MoIrSi (space group F$\bar{4}$3m)
functional: DFT (PBE)
unit cell volume: 200.8 Å³
number of atoms in the cell: 12

CaPd$_2$Ge$_2$ (space group I4/mmm)
functional: DFT (r2SCAN)
unit cell volume: 187.5 Å³
number of atoms in the cell: 10

BaMg2Ag4 (space group I4/mmm)
functional: DFT (r2SCAN)
unit cell volume (Z = 2): 313.5 Å³

Ba6HfO8 (space group Fm-3m)
functional: DFT (LDA)
unit cell volume (60 atoms): 1189 Å³